DFT results

Crystal  Space group  Method  Result
thiospinel CuRh2S4  -  r2SCAN meta-GGA  Allen-Dynes logarithmic average frequency ωln calculated with the r2SCAN functional 16.0 meV; London penetration depth λL in the clean limit 133 nm; clean-limit coherence length (r2SCAN) 48 nm; relative spread of the superconducting gap Δk across the Fermi surface in r2SCAN 28 %; electron–phonon coupling constant times mean square phonon energy in r2SCAN 324 meV²
LaGa2  P6/mmm  r2SCAN meta-GGA  Allen-Dynes logarithmic average frequency ωln calculated with the r2SCAN functional 8.8 meV; clean-limit London penetration depth (r2SCAN) 67 nm; clean-limit coherence length (r2SCAN) 169 nm; relative spread of the superconducting gap Δk across the Fermi surface in r2SCAN 45 %; electron–phonon coupling constant times mean square phonon energy in r2SCAN 87 meV²
Tl2PdTe3  P-3m1  r2SCAN meta-GGA  Allen-Dynes logarithmic average frequency ωln calculated with the r2SCAN functional 6.5 meV; clean-limit London penetration depth (r2SCAN) 70 nm; clean-limit coherence length (r2SCAN) 180 nm; relative spread of the superconducting gap Δk across the Fermi surface in r2SCAN 33 %; electron–phonon coupling constant times mean square phonon energy in r2SCAN 62 meV²
ordered ScSe0.75S0.25  R-3m  r2SCAN meta-GGA  Allen-Dynes logarithmic average frequency ωln calculated with the r2SCAN functional 14.6 meV; clean-limit London penetration depth (r2SCAN) 68 nm; clean-limit coherence length (r2SCAN) 125 nm; relative spread of the superconducting gap Δk across the Fermi surface in r2SCAN 58 %; electron–phonon coupling constant times mean square phonon energy in r2SCAN 198 meV²